Computed values

compound & space group & method & result \\
\hline
TaMoRu4Pt2 & I4/mmm & PBEsol & conventional cell volume (Z = 2) 229.1 Å³ \\
NbCdBr4 & C2/m & HSE06+D3(BJ) & unit cell volume 306.5 Å³; number of formula units Z 2; volume per atom 25.54 Å³ \\
trigonal barium disilicide & P-3m1 & r2SCAN & volume of the unit cell 76.54 Å³; number of formula units Z 1 \\
Sn4PbGe3 & Pm & GFN1-xTB (tight binding) & unit cell volume 243.3 Å³; number of formula units Z 1 \\